Formula  Symmetry  System  Functional  Result
Mg2FePtO6  R3  at 600 K  r²SCAN+U  100 × F_cubic/F_harmonic at classical thermal displacements 21; percent 4-phonon contribution to τ⁻¹ of heat-carrying phonons 9; wave-like tunneling share of κL in percent 10
Ba3Ge6O12N2  P-3  at 600 K  r2SCAN meta-GGA  100 × F_cubic/F_harmonic at classical thermal displacements 23; percent 4-phonon contribution to τ⁻¹ of heat-carrying phonons 22; wave-like tunneling share of κL in percent 42
Dy3CuGeS7  P63  at 300 K  r2SCAN meta-GGA  100 × F_cubic/F_harmonic at classical thermal displacements 17; percent 4-phonon contribution to τ⁻¹ of heat-carrying phonons 10; wave-like tunneling share of κL in percent 10
NaTiO(AsO4)  P21/c  at 300 K  r2SCAN meta-GGA  100 × F_cubic/F_harmonic at classical thermal displacements 16; percent 4-phonon contribution to τ⁻¹ of heat-carrying phonons 16; wave-like tunneling share of κL in percent 26
MgZrPt2Sb2  I-42d  at 600 K  r2SCAN meta-GGA  100 × F_cubic/F_harmonic at classical thermal displacements 21; percent 4-phonon contribution to τ⁻¹ of heat-carrying phonons 7; wave-like tunneling share of κL in percent 5
CrPSe4  C2/m  at 600 K  r²SCAN+rVV10  100 × F_cubic/F_harmonic at classical thermal displacements 24; percent 4-phonon contribution to τ⁻¹ of heat-carrying phonons 12; wave-like tunneling share of κL in percent 5
CuIn3P2S2  P-4m2  at 600 K  r2SCAN meta-GGA  100 × F_cubic/F_harmonic at classical thermal displacements 28; percent 4-phonon contribution to τ⁻¹ of heat-carrying phonons 30; wave-like tunneling share of κL in percent 4
Na2MgSiO4  Pc  at 600 K  r2SCAN meta-GGA  100 × F_cubic/F_harmonic at classical thermal displacements 22; percent 4-phonon contribution to τ⁻¹ of heat-carrying phonons 17; wave-like tunneling share of κL in percent 25
orthorhombic MgSiN2  Pna21  at 300 K  r2SCAN meta-GGA  100 × F_cubic/F_harmonic at classical thermal displacements 12; percent 4-phonon contribution to τ⁻¹ of heat-carrying phonons 2; wave-like tunneling share of κL in percent 1
ordered Ba0.5Sr0.5Te2  P4/nbm  at 300 K  r²SCAN+rVV10  100 × F_cubic/F_harmonic at classical thermal displacements 23; percent 4-phonon contribution to τ⁻¹ of heat-carrying phonons 8; wave-like tunneling share of κL in percent 9
Ni(ClO4)2  R-3  at 300 K  r²SCAN+rVV10  100 × F_cubic/F_harmonic at classical thermal displacements 13
SrCaSb  I4/mmm  at 600 K  r²SCAN+rVV10  100 × F_cubic/F_harmonic at classical thermal displacements 23; percent 4-phonon contribution to τ⁻¹ of heat-carrying phonons 17; wave-like tunneling share of κL in percent 7
Ba3MgSb2O9  P-3m1  at 600 K  r2SCAN meta-GGA  100 × F_cubic/F_harmonic at classical thermal displacements 21; percent 4-phonon contribution to τ⁻¹ of heat-carrying phonons 10; wave-like tunneling share of κL in percent 18
InTeI  P21/c  at 300 K  r²SCAN+rVV10  100 × F_cubic/F_harmonic at classical thermal displacements 20; percent 4-phonon contribution to τ⁻¹ of heat-carrying phonons 19; wave-like tunneling share of κL in percent 10
TlHoSe2  R-3m  at 300 K  r²SCAN+rVV10  100 × F_cubic/F_harmonic at classical thermal displacements 21; percent 4-phonon contribution to τ⁻¹ of heat-carrying phonons 21; wave-like tunneling share of κL in percent 4
ZnScAlO4  Imma  at 300 K  r2SCAN meta-GGA  100 × F_cubic/F_harmonic at classical thermal displacements 14; percent 4-phonon contribution to τ⁻¹ of heat-carrying phonons 4; wave-like tunneling share of κL in percent 3
Y3CuGeS7  P63  at 300 K  r2SCAN meta-GGA  100 × F_cubic/F_harmonic at classical thermal displacements 18; percent 4-phonon contribution to τ⁻¹ of heat-carrying phonons 8; wave-like tunneling share of κL in percent 11
NiTi4(PO4)6  R-3  at 600 K  r²SCAN+U  100 × F_cubic/F_harmonic at classical thermal displacements 18; percent 4-phonon contribution to τ⁻¹ of heat-carrying phonons 30; wave-like tunneling share of κL in percent 54
magnesium dibromide  P-3m1  at 300 K  r²SCAN+rVV10  100 × F_cubic/F_harmonic at classical thermal displacements 21; percent 4-phonon contribution to τ⁻¹ of heat-carrying phonons 9; wave-like tunneling share of κL in percent 2
antiperovskite Ca3SbN  -  at 300 K  r2SCAN meta-GGA  100 × F_cubic/F_harmonic at classical thermal displacements 14; percent 4-phonon contribution to τ⁻¹ of heat-carrying phonons 12; wave-like tunneling share of κL in percent 5
BaCu2SnS4  P3121  at 300 K  r2SCAN meta-GGA  100 × F_cubic/F_harmonic at classical thermal displacements 22; percent 4-phonon contribution to τ⁻¹ of heat-carrying phonons 9; wave-like tunneling share of κL in percent 10
rhodium(III) fluoride  R-3c  at 300 K  r2SCAN meta-GGA  100 × F_cubic/F_harmonic at classical thermal displacements 16; percent 4-phonon contribution to τ⁻¹ of heat-carrying phonons 10; wave-like tunneling share of κL in percent 2
AlVMoO6  P42nm  at 300 K  r²SCAN+U  100 × F_cubic/F_harmonic at classical thermal displacements 13; percent 4-phonon contribution to τ⁻¹ of heat-carrying phonons 10; wave-like tunneling share of κL in percent 12
Ca2YSbO6  R-3  at 300 K  r2SCAN meta-GGA  100 × F_cubic/F_harmonic at classical thermal displacements 14; percent 4-phonon contribution to τ⁻¹ of heat-carrying phonons 12; wave-like tunneling share of κL in percent 13
BeAs2  C2/c  at 300 K  r2SCAN meta-GGA  100 × F_cubic/F_harmonic at classical thermal displacements 15; percent 4-phonon contribution to τ⁻¹ of heat-carrying phonons 6; wave-like tunneling share of κL in percent 0.00
Sc2Se3  P21/m  at 300 K  r²SCAN+rVV10  100 × F_cubic/F_harmonic at classical thermal displacements 18; percent 4-phonon contribution to τ⁻¹ of heat-carrying phonons 5; wave-like tunneling share of κL in percent 3
Ba2SnS4  P21/c  at 300 K  r²SCAN+rVV10  100 × F_cubic/F_harmonic at classical thermal displacements 19; percent 4-phonon contribution to τ⁻¹ of heat-carrying phonons 14; wave-like tunneling share of κL in percent 36
Cu2FeSiSe4  I-42m  at 600 K  r2SCAN meta-GGA  100 × F_cubic/F_harmonic at classical thermal displacements 29; percent 4-phonon contribution to τ⁻¹ of heat-carrying phonons 25; wave-like tunneling share of κL in percent 6
RbNd2CuS4  Cmcm  at 600 K  r2SCAN meta-GGA  100 × F_cubic/F_harmonic at classical thermal displacements 30; percent 4-phonon contribution to τ⁻¹ of heat-carrying phonons 21; wave-like tunneling share of κL in percent 18
ordered Mg0.125Zn0.875Se  F-43m  at 300 K  r2SCAN meta-GGA  100 × F_cubic/F_harmonic at classical thermal displacements 21; percent 4-phonon contribution to τ⁻¹ of heat-carrying phonons 15
Ti6O  P-31c  at 600 K  r2SCAN meta-GGA  100 × F_cubic/F_harmonic at classical thermal displacements 20; percent 4-phonon contribution to τ⁻¹ of heat-carrying phonons 5; wave-like tunneling share of κL in percent 8
InSiSe3  P-31m  at 300 K  r²SCAN+rVV10  100 × F_cubic/F_harmonic at classical thermal displacements 17; percent 4-phonon contribution to τ⁻¹ of heat-carrying phonons 5; wave-like tunneling share of κL in percent 4